Computed values

Compound	Space group	Functional	Remark	Result
beta-Co	-	PBE+rVV10L	-	cell volume 42.92 Å³; number of atoms in the cell 4
Cd₄SeTe₃	Cm, No. 8	DFT (PBEsol)	-	unit cell volume 524.5 Å³; number of atoms in the cell 16
AgCl₄Cs₂Li	I4̄2d, No. 122	DFT (r2SCAN)	-	unit cell volume 934.4 Å³; number of atoms in the cell 32
TaTl₂Zn	P4/mmm, No. 123	BEEF-vdW	-	unit cell volume 85.18 Å³; number of formula units Z 1; volume per atom 21.30 Å³
CdH₆RuY	F4̄3m, No. 216	DFT (r2SCAN)	-	cell volume V 337.7 Å³; number of atoms in the cell 36
Ag3CuAl4	P4/mmm	r2SCAN+SOC	-	volume of the unit cell (Z = 1) 125.2 Å³
CaI₂	Pnma, No. 62	r2SCAN+rVV10+SOC	-	cell volume (12 atoms) 486.2 Å³
SbTiZn₂	P4/mmm, No. 123	r2SCAN+SOC	-	volume of the conventional unit cell 68.21 Å³; number of formula units Z 1
Co₆PdPtZr₈	P2/m, No. 10	SevenNet-l3i5 (machine-learned potential)	doubtful: it relaxed to a cell whose proportions differ from the given one's by over 8%	volume of the conventional unit cell (16 atoms) 272.3 Å³
K3PrY2Te6	C2/m	r2SCAN+rVV10	-	volume of the conventional unit cell 859.0 Å³; number of formula units Z 2; volume per atom 35.79 Å³
Pd3Au3Cu3In2Sn	P-1	SG4	-	conventional cell volume 188.8 Å³; number of atoms in the cell 12
BaCa₂Cu₂N₂Sr	Amm2, No. 38	DFT (PBEsol)	-	volume of the conventional unit cell 345.7 Å³; number of formula units Z 2
Heusler LuPd2Pb	Fm-3m	DFT (PBEsol)	-	unit-cell volume 303.1 Å³; number of atoms in the cell 16
Bi₂S₄Sn	R3̄m, No. 166	DFT (r2SCAN)	-	conventional cell volume (hexagonal axes) 556.5 Å³; number of formula units Z 3
Ti2Nb7S14	Cmcm	DFT (r2SCAN)	-	volume of the conventional unit cell (92 atoms) 1685 Å³
Ca₇Ga₁₆PtS₁₆Se₁₆	P2, No. 3	r2SCANh	-	unit cell volume (Z = 1) 1334 Å³